[DFT (r2SCAN)] Pb5Fe2O7Cl2 in I4/mmm: crystal density = 7.93 g/cc, energy relative to the most stable decomposition products = 53 meV atom⁻¹, energy of cohesion = 4.26 eV atom⁻¹